Crystal; Symmetry; Functional; Result
RbInTe2; I4/mcm; HSE06; net magnetic moment 0.00 μB per formula unit
potassium yttrium carbonate (KY(CO3)2); P-6; r²SCANh; magnetic moment 0.00 μB/formula unit